LaTiSbO6 (P-31c), (10-12) surface, ending in 2 O over 2 O and TiSb, from the bulk band edges | HSE06 | surface electron affinity: 3.5 eV
lanthanum rhenium oxide La3ReO8 (Cmcm) | r2SCAN | hole mass (along c): 3.8 m_e | hole mass (along b): 4.8 m_e | hole mass (along a): 5.0 m_e
Sn4Sb2TeSe (Fmm2) | r2SCAN+rVV10 | absorption of a small sphere in water (400 to 700 nm): 10 μm²/μm³ | absorption of a small sphere in water (700 to 1350 nm): 2.8 μm²/μm³
W3RuIr2 intermetallic (P4/mmm) | r2SCAN | field gradient's asymmetry (Ru): 0.00
Sc4RuAl3 intermetallic (Im-3m) | PBEsol with the coupling to phonons | Sommerfeld coefficient γ: 43.15 mJ/(mol K²)
α-Zn2V2O7 (C2/c), Cl on O's site, site 8f at 0.22 0.42 0.11 | r2SCAN with HSE06 band edges | transition level above valence band (+1/0): 2.35 eV | transition level below conduction band (+1/0): 1.68 eV
samarium erbium chromium oxide SmErCr2O8 (F222) | HSE06 (remark: 4f moments left out) | sizes of the largest moments within atomic spheres (Cr): 0.79 μB
manganese chromium bromide MnCrBr6 (C2/m) | r2SCAN+U+rVV10 | calculated band gap: 0.0 eV
zinc titanium fluoride ZnTiF6 (R-3), fluorine-site sulfur (S(F)) | r2SCAN with HSE06 band edges (remark: further charges may be stable) | zero phonon line (hole capture at charge -1): 4.67 eV | relaxation energy (hole capture at charge -1): 1.39 eV | mean phonon energy (hole capture at charge -1): 57 meV | lower bound on the Huang Rhys factor (hole capture at charge -1): 24.3 | classical barrier to nonradiative capture (hole capture at charge -1): 1.94 eV | emission peak if radiative (hole capture at charge -1): 3.28 eV
beryllium phosphide BeP2 (P4_12_12) | r2SCAN | gap slope with pressure: -16.9 meV/GPa | calculated gap slope with log volume: 1.48 eV | calculated least direct gap slope with log volume: 1.12 eV | hydrostatic bulk modulus: 87.2 GPa
YRuBO5 (P-1) | r2SCAN | formation energy: -2.4 eV/atom
titanium platinum telluride TiPtTe4 (P2/m), pressurized to 0.5 GPa | r2SCAN+D3(BJ) | lattice constant a: 5.984 Å | lattice constant b: 3.936 Å | lattice constant c: 6.741 Å | density: 7.880 g/cm³ | mean distance to the nearest neighbour: 2.716 Å | shortest distance from Pt to its first shell of neighbours: 2.690 Å
IrSiO4 (Cmcm) | r2SCAN | volume: 11 Å³/atom
GaAl2BSb4 (Pm) | optPBE-vdW (remark: doubtful: the gap is so narrow that the bands may be inverted) | mean electron effective mass: 0.19 m_e
CuCoF5 (C2/c) | r2SCAN+U | mean electron effective mass: 36.00 m_e
WFe2Zn (P4/mmm) | PBEsol+SOC | calculated band gap: 0.0 eV